Eu₂Tl₃In intermetallic (P3m1, no. 156), 151Eu Mössbauer spectroscopy by r²SCAN => mean isomer shift against EuF3 -11.1 mm/s